Compound	Space group	System	Method	Remark	Result
Ag1 O5 Pb1 Pu1	C2/c, No. 15	-	r2SCAN	-	sizes of spin moments (with spin-orbit coupling, Pu) 0.97 μB
PdSi2	Cmce	-	r2SCAN	-	permittivity at 633 nm (ε1) 7.3; permittivity at 633 nm (ε2) 19
C8H8OSe2	P-1	at 0.5 GPa	r2SCAN+rVV10	doubtful	mean electron mass 4.33 electron masses
Fr6ICl5	C2/m	-	r2SCAN+rVV10	-	calculated band gap 4.22 eV
Ag3 As1 Ca2 O6	C2/m, No. 12	-	HSE06	-	calculated least direct gap 2.40 eV; calculated band gap with spin-orbit coupling 2.28 eV
Cl8 Ir1 K3 Sn1	Pmn2<sub>1</sub>, No. 31	-	r2SCAN+rVV10	-	elastic constant (C11) 29.4 GPa; elastic constant (C12) 13.9 GPa; elastic constant (C13) 14.3 GPa; elastic constant (C22) 36.7 GPa; elastic constant (C23) 13.4 GPa; elastic constant (C33) 25.3 GPa
Ba2SrIn2	P-3m1	-	r2SCAN	-	states at the Fermi level 0.27 per eV per atom
RhCu2Al4	Cmmm	-2% biaxial strain in the (001) plane	r2SCAN	doubtful	energy relative to the unstrained cell 10.75 meV/atom
C<sub>3</sub>H<sub>6</sub>N<sub>6</sub>O<sub>5</sub>	P2<sub>1</sub>/c, No. 14	-	r2SCAN+rVV10	-	electrons per atom (filled shells, N 2p) 3.1; band centre from the valence band top (filled shells, N 2p) -6.07 eV
Er3 Nd1 S6	P2<sub>1</sub>/m, No. 11	-	r2SCAN	-	strongest infrared line 187 cm-1; strongest infrared line's intensity 1503 km/mol; total infrared intensity 4854 km/mol; highest polar longitudinal frequency 354 cm-1
Ca1 P1 Zn1	C2/m, No. 12	(110) surface, 7.4-Å-thick slab	HSE06	-	calculated band gap 0.24 eV
Ca1 In1 O1 Y2	P4/mmm, No. 123	-	LDA (VWN)	-	density of states within about 0.2 eV of the Fermi level 0.442 states/eV per atom